crystal; space group; system; method; remark; result
magnesium iron hydride (Mg2FeH6); Fm-3m, No. 225; at 300 K; r2SCAN; -; "third- to second-order force ratio F3/F2 in percent at classical thermal displacements 18; % of heat-carrying phonon scattering from 4ph processes 16; coherences' conductivity κC as a percentage of total lattice thermal conductivity 7"
Ge1 Lu1 Zr1; P4/nmm, No. 129; -; PBEsol; -; "lowest optical phonon frequency at Γ (imaginary shown as negative) 77.88 cm^-1; basal-plane ρe-ph at 300 K 37.74 uOhm cm; phonon-limited electrical resistivity ρc at 300 K 79.74 uOhm cm; electron-phonon coupling constant λ 0.445; electron mean free path (EMFP) at 300 K 4.011 nm"
MnRu4Ga3; R-3m; -; PET-OMat-S (machine-learned potential); "not the ground state; without LO-TO splitting"; highest-frequency Γ mode without LO–TO splitting 230 cm^-1
Al3 In3 N1 P5; P3m1, No. 156; at 1.5 GPa; HISS; -; calculated band-gap energy 0.68 eV
TiTa4; R-3m; -2.4% biaxial strain in the (0001) plane; r2SCAN; -; lowest optical phonon frequency at Γ (imaginary shown as negative) 93.12 cm^-1
MnAl; Pm-3m; +2.4% biaxial strain in the (001) plane, other dimensions held; SevenNet-l3i5 (machine-learned potential); -; "E(ε) − E(0) 8.931 meV/atom; mean in-plane stress σ∥ (positive = tensile) 4.283 GPa"
tetragonal Nb3B2(100)/hexagonal InGaO3(10-10); -; -; r2SCAN+rVV10 with HSE06 band edges; this method failed a lab check: a barrier's change between two metals on one substrate; "ΦBn 0.12 eV; ΦBp 3.18 eV"
CoIn2AlO6; Amm2; -; r2SCAN; -; "stabilisation energy of the lowest-energy order found (collinear or non-collinear) with respect to the candidate's own magnetic order 0.0 meV per magnetic atom; noncollinear stabilization energy with the crystal structure held fixed 0.0 meV per magnetic atom; noncollinear stabilization energy relative to the most stable collinear configuration 0.0 meV per magnetic atom; E(lowest coplanar or collinear) − E(noncoplanar) 0.0 meV per magnetic atom; magnetization allowing for noncollinear spins 0.00 T; net moment per magnetic atom from an unconstrained noncollinear calculation 0.00 Bohr magnetons"